Computed values

Task: estimate the HSEsol result for Ru₃Sn₇ (space group Im3̄m).
Answer: unit-cell volume 795.6 Å³, number of atoms in the cell 40 and volume per atom 19.89 Å³

Q: What does PET-OMat-S (machine-learned potential) give for PtNiAgAl3 (space group P3m1)?
A: The conventional cell volume (6 atoms) is 89.30 Å³.

Q: What does r2SCAN meta-GGA give for MgAgHg (space group I4mm)?
A: The cell volume (6 atoms) is 114.4 Å³.

Q: What does r2SCAN meta-GGA give for monoclinic silver(II) oxide?
A: The cell volume is 108.2 Å³ and the number of atoms in the cell is 8.

Task: estimate the HSE06 hybrid DFT result for MgYPdAg (space group F4̄3m).
Answer: unit cell volume (Z = 4) 324.2 Å³ and volume per atom 20.27 Å³

Task: estimate the MACE-MPA-0 (machine-learned potential) result for Ba₃SrAu₂O (space group P1).
Answer: unit-cell volume (14 atoms) 471.7 Å³

Task: estimate the GGA-PBEsol result for Ga3SbTe2 (space group P-3m1).
Answer: volume of the unit cell 143.6 Å³ and number of atoms in the cell 6

Task: estimate the r2SCAN meta-GGA result for B2 CaPd.
Answer: cell volume (2 atoms) 43.02 Å³

Q: What does optB86b-vdW give for CsTaTe₃ (space group P6₃/mmc)?
A: The unit cell volume is 350.9 Å³, the number of atoms in the cell is 10 and the volume per atom is 35.09 Å³.

Q: What does r2SCAN meta-GGA give for MgPd₂Ag (space group Fm3̄m)?
A: The cell volume V (16 atoms) is 253.4 Å³ and the volume per atom is 15.84 Å³.

Task: estimate the HSE06 hybrid DFT result for Ag₄Bi₂O₅ (space group Pnna).
Answer: conventional cell volume (44 atoms) 769.1 Å³ and volume per atom 17.48 Å³

Task: estimate the vdW-DF3-opt1 result for Mo5S2Se6Te2 (space group P3m1).
Answer: unit cell volume (15 atoms) 308.2 Å³

Q: What does MS1 give for TiNiC (space group P6̄2m)?
A: The volume of the conventional unit cell is 86.89 Å³ and the number of atoms in the cell is 9.

Q: What does r2SCAN+D3(BJ) give for BiSF (space group P3m1)?
A: The cell volume V is 60.29 Å³ and the number of formula units Z is 1.

Q: What does r2SCAN meta-GGA give for Sr₆IrAg (space group P3̄1c)?
A: The conventional cell volume is 709.9 Å³ and the number of formula units Z is 2.

Task: estimate the MACE-MPA-0 (machine-learned potential) result for Mn₃Co₃Ni₄ (space group P3m1).
Answer: cell volume V 109.0 Å³ and number of atoms in the cell 10

Task: estimate the r2SCAN meta-GGA result for AuPb4 (space group Ccce).
Answer: volume of the unit cell 582.8 Å³ and number of formula units Z 4

Task: estimate the BEEF-vdW result for Ca4YScSe6 (space group C2/m).
Answer: conventional cell volume 606.1 Å³, number of formula units Z 2 and volume per atom 25.25 Å³

Task: estimate the r2SCAN meta-GGA result for MgIn₂Sn₆ (space group C2/m).
Answer: unit cell volume 597.4 Å³, number of atoms in the cell 18 and volume per atom 33.19 Å³

Q: What does HSE06 hybrid DFT give for Ba3SiS2O3 (space group R3m)?
A: The volume of the unit cell (hexagonal axes, 27 atoms) is 639.0 Å³.

Task: estimate the GGA-PBE result for YSb₇ (space group Pm3̄m).
Answer: conventional cell volume 245.8 Å³ and number of atoms in the cell 8

Q: What does r2SCAN meta-GGA give for HfTiBS (space group P3̄m1)?
A: The unit cell volume is 116.8 Å³ and the number of atoms in the cell is 8.

Task: estimate the r2SCAN meta-GGA result for Mg6TiO8 (space group Fm-3m).
Answer: conventional cell volume (60 atoms) 598.2 Å³ and volume per atom 9.970 Å³

Q: What does r2SCAN meta-GGA give for Ti4In (space group Immm)?
A: The unit-cell volume is 180.7 Å³ and the number of atoms in the cell is 10.